First-principles data

Compound & Symmetry & Functional & Remark & Result \\
\hline
B2 HfNi & Pm-3m, cubic & r2SCAN+rVV10 & - & volume of the unit cell (2 atoms) 31.24 Å³ \\
MnPt2Al & Cmmm, orthorhombic & LDA & not the ground state & volume of the unit cell 110.2 Å³; number of formula units Z 2; volume per atom 13.78 Å³ \\
CaInSn3Sb3 & Pm-3m, cubic & r2SCAN+rVV10 & - & volume of the unit cell (Z = 1) 234.6 Å³; volume per atom 29.33 Å³ \\
Ta2MnFeIr2Al2 & P-4m2, tetragonal & MS0 & - & volume of the unit cell (8 atoms) 111.5 Å³; volume per atom 13.94 Å³ \\
RbHg4P2Bi & R-3m, rhombohedral & HSE06 & - & volume of the unit cell (hexagonal axes) 696.8 Å³; number of formula units Z 3 \\
In2Al3N3P2 & R3m, rhombohedral & r2SCAN+SOC & - & volume of the unit cell (hexagonal axes) 479.2 Å³; number of formula units Z 3 \\
Ni2AgS4 & Fd-3m, cubic & PBEsol & - & volume of the unit cell (56 atoms) 917.3 Å³ \\
ScAl2GaN4 & Cmmm & SevenNet-l3i5 (machine-learned potential) & - & volume of the unit cell (16 atoms) 153.6 Å³ \\
Ca3SiO & Imma, orthorhombic & r²SCAN & - & volume of the unit cell (Z = 4) 417.8 Å³ \\
Bi2STeF2 & P3m1, trigonal & r2SCAN+D3(BJ) & - & volume of the unit cell 143.7 Å³; number of atoms in the cell 6 \\
Mg2Zn4Se5Te & P3, trigonal & HSE06 & - & volume of the unit cell 302.3 Å³; number of formula units Z 1 \\
KAgAlF6 & C2, monoclinic & r²SCAN & - & volume of the unit cell 283.1 Å³; number of formula units Z 2; volume per atom 15.73 Å³ \\
In4Al4NAs7 & R3m, rhombohedral & PET-OMat-S (machine-learned potential) & - & volume of the unit cell (hexagonal axes) 1184 Å³; number of formula units Z 3 \\
HInO2 & Pmn2_1, orthorhombic & PET-OMAD-S (machine-learned potential) & - & volume of the unit cell 79.50 Å³; number of atoms in the cell 8; volume per atom 9.938 Å³ \\
diamond cubic Si & Fd-3m & PBEsol & - & volume of the unit cell (8 atoms) 160.3 Å³; volume per atom 20.04 Å³ \\
Na4H2O2BrCl & Pm, monoclinic & r²SCAN & - & volume of the unit cell (Z = 1) 158.6 Å³ \\